BaInZn2Ge in Imm2 was studied in HSEsol, where its unit cell volume equals 228.3 Å³ and its number of formula units Z equals 2. TiPtS3Se in Cm was studied in vdW-DF3-opt1, where its unit cell volume (Z = 2) equals 230.4 Å³. Within hybrid DFT (HSE06), Cr3GaC2 in P63/mmc (remark: doubtful) is found to have a unit cell volume of 135.9 Å³ and a number of atoms in the cell of 12. B2NP in Pmn21 was studied in DFT (r2SCAN), where its unit cell volume (Z = 2) equals 69.25 Å³. HfTiNi in Pnma was studied in r2SCAN+rVV10, where its unit cell volume equals 195.4 Å³ and its number of atoms in the cell equals 12. Within PET-MAD-S 1.6 (machine-learned potential), Zr2GeAs3 in P-4m2 is found to have a unit cell volume of 115.1 Å³ and a number of formula units Z of 1. La2Al2I in P63/mmc was studied in DFT-PBE, where its unit cell volume equals 296.8 Å³ and its number of atoms in the cell equals 10. Within Stillinger-Weber (force field), Zn2SSe in P3m1 is found to have a unit cell volume of 85.72 Å³ and a number of atoms in the cell of 4. Within optB88-vdW, Ti3W2Si3 in P63/mcm is found to have a unit cell volume (16 atoms) of 245.5 Å³. Ba3SnAs3 in Pnma was studied in r2SCAN+rVV10, where its unit cell volume (Z = 4) equals 939.7 Å³. Within DFT (r2SCAN), TmBi2O4Br in P4/mmm is found to have a unit cell volume of 137.7 Å³ and a number of formula units Z of 1. Within DFT (r2SCAN), BePd2S3 in I-4m2 is found to have a unit cell volume (Z = 2) of 208.3 Å³ and a volume per atom of 17.36 Å³. delafossite-type copper tantalum nitride was studied in DFT (r2SCAN), where its unit cell volume (hexagonal axes, Z = 3) equals 148.4 Å³. Within HSE06+D3, Dy2O3 in Ia-3 is found to have a unit cell volume of 1161 Å³, a number of formula units Z of 16 and a volume per atom of 14.51 Å³. Within DFT (r2SCAN), Ca2VO4 in I4/mmm is found to have a unit cell volume (14 atoms) of 165.6 Å³ and a volume per atom of 11.83 Å³. o-hafnium dioxide in Pca21 was studied in DFT (r2SCAN), where its unit cell volume equals 132.8 Å³ and its number of formula units Z equals 4.